Computed values

With DFT (PBEsol), we obtain for a Re-for-Mn substitution (next to 4 Mn and 4 Si) in trimanganese silicide (Mn₃Si) in Fm-3m, No. 225 (1 of 24 replaced) (remark: doubtful) a density of states within about 0.4 eV of the Fermi energy of 0.948 states/eV per atom, a spin polarisation near the Fermi level of 62.17 %, a total magnetization of the cell of 8.958 μ_B and a max. atomic spin moment ms of 2.255 μ_B.
With r2SCAN+U, we obtain for perovskite Mn₂FeSbO₆ a G of 86 GPa and a tensile modulus of 223 GPa.
With r2SCAN meta-GGA, we obtain for Hf2V3Co in R-3m a bulk modulus K of 175 GPa.
With rSCAN, we obtain for In₃AlO₆ in P-6m2, No. 187 (remark: doubtful) a harmonic average of the effective mass of holes over crystal directions of 4.858 m_e.
With PET-OMAD-S (machine-learned potential), we obtain for In4Al3P6Sb in Cm a minimum optical phonon frequency ω_min at the Γ point (imaginary modes negative) of 49.39 cm-1.
With r2SCAN meta-GGA, we obtain for SrLa₃Mg₄ in Pmmm, No. 47 (remark: metallic, and in good metals electrons carry most of the heat) a bulk/shear modulus ratio of 1.61, a longitudinal sound velocity of 3.82 km s⁻¹, a transverse sound velocity of 2.22 km s⁻¹, an average sound speed v_avg of 2.47 km s⁻¹, a characteristic Debye temperature Θ of 230 K and a κph,min of 0.45 W m-1 K-1.
With G0W0 from r2SCAN, we obtain for Ra₂ZrTiO₆ in Fm-3m, No. 225 a hole complexity factor (G0W0) of 1.9, an assured hole complexity factor (G0W0) of 1.9 and an assured G0W0 hole DOS effective mass of 1.72 m_e.
With r2SCAN meta-GGA, we obtain for wurtz-stannite Cu₂MgSiS₄ an electron-phonon contribution to the band gap temperature coefficient at 300 K (fixed lattice) of -0.36 meV/K, an electron-phonon zero-point renormalization of the band gap (fixed lattice) of -115 meV and an electron-phonon renormalization of the band gap at 300 K (fixed lattice) of -177 meV.
With HSE06 hybrid DFT, we obtain for BaLa₂ZnTe₅ in I4/mcm, No. 140 a computed minimum direct band gap of 0.805 eV.
Calculations on the (001) surface of BaLaFe4As4 in P4/mmm with r2SCAN meta-GGA yield a WF of 1.61 eV.
With r2SCAN meta-GGA, we obtain for Ba₁₆Re₆O₃₇ in C2/m, No. 12 an average Bader volume of Ba of 23.4 Å³, an average Bader volume of Re of 8.5 Å³ and an average Bader volume of O of 14.2 Å³.
Calculations on rhombohedral K₂Sn₂O₃ with DD-r2SCANH with spin-orbit coupling yield a computed E_gap of 2.35 eV.